formula  space group  system  theory  electronic specific-heat coefficient γ [mJ/(mol K²)]
Fe$_4$CoIn$_5$  P4/mmm, tetragonal  -  PBEsol+DMFT  150.0
1T'-MoTe$_2$  -  -  PBEsol+DMFT  2.706
HfCo2B2  I4/mmm  (100) surface, 3.4 Å film  PBEsol+DMFT  10.645
Pt$_3$NiTe$_8$  R$\bar{3}$m, rhombohedral  same cell size and shape as Pt$_3$NiSe$_8$  PBEsol+DMFT  15.18
VZr$_2$SSe$_5$  Cm, monoclinic  -  PBEsol+DMFT  27.549
NbWCo$_{10}$  P312, trigonal  at 1.5 GPa  PBEsol+DMFT  86.42
TaCo4Ge6  I-42m  -  PBEsol+DMFT  20.57
CrRh$_4$  I4/m, tetragonal  -  PBEsol+DMFT  35.245